Computed values

r²SCAN+rVV10 shifted to the HSE06 gap gives Cs2RbSeF (P4/mmm) a refractive index extrapolated to infinite wavelength of 1.90, a high-frequency dielectric constant ε∞ of 3.60, an index of refraction n for 589 nm light of 2.00, a long-wavelength birefringence of 0.014, an optical birefringence at 589 nm of 0.029 and an Abbe number (νd) of 11.

r²SCAN+rVV10 shifted to the HSE06 gap predicts that Li2Sr2UTe5 (C2/m) has a refractive index extrapolated to infinite wavelength of 2.58, a high-frequency dielectric constant ε∞ of 6.68, an index of refraction n for 589 nm light of 3.17, a long-wavelength birefringence of 0.253, an optical birefringence at 589 nm of 0.832 and an optical absorption edge at 1 μm⁻¹ (direct transitions only) of 1.96 eV.

r²SCAN shifted to the HSE06 gap predicts that tristrontium tungstate (Sr3WO6) (P2_1/c) has a refractive index extrapolated to infinite wavelength of 1.98, a high-frequency dielectric constant ε∞ of 3.93, an index of refraction n for 589 nm light of 2.03, a long-wavelength birefringence of 0.019, an optical birefringence at 589 nm of 0.021 and an Abbe number (νd) of 28.

r²SCAN shifted to the HSE06 gap predicts that Rb2CdHf3O8 (R3m) has a refractive index extrapolated to infinite wavelength of 1.79, a high-frequency dielectric constant ε∞ of 3.22, an index of refraction n for 589 nm light of 1.82, a long-wavelength birefringence of 0.123, an optical birefringence at 589 nm of 0.133 and an Abbe number (νd) of 40.

r²SCAN+U shifted to the HSE06 gap predicts that LiNiInF6 (P4_2nm) has a refractive index extrapolated to infinite wavelength of 1.50, a high-frequency dielectric constant ε∞ of 2.26, an index of refraction n for 589 nm light of 1.51, a long-wavelength birefringence of 0.029, an optical birefringence at 589 nm of 0.030 and an Abbe number (νd) of 70.

r²SCAN+U shifted to the HSE06 gap gives BaV2MoO8 (C2/m) a refractive index extrapolated to infinite wavelength of 2.20, a high-frequency dielectric constant ε∞ of 4.84, an index of refraction n for 589 nm light of 2.46, a long-wavelength birefringence of 0.034, an optical birefringence at 589 nm of 0.196 and an optical absorption edge at 1 μm⁻¹ (direct transitions only) of 1.62 eV.

r²SCAN shifted to the HSE06 gap predicts that RbCaCuH4 (P2_1/m) has a refractive index extrapolated to infinite wavelength of 1.90, a high-frequency dielectric constant ε∞ of 3.62, an index of refraction n for 589 nm light of 1.98, a long-wavelength birefringence of 0.052, an optical birefringence at 589 nm of 0.066 and an Abbe number (νd) of 15.

r²SCAN+rVV10 shifted to the HSE06 gap gives C8H8N2O2 (P-1) a refractive index extrapolated to infinite wavelength of 1.85, a high-frequency dielectric constant ε∞ of 3.44, an index of refraction n for 589 nm light of 1.93, a long-wavelength birefringence of 0.554, an optical birefringence at 589 nm of 0.674 and an Abbe number (νd) of 14.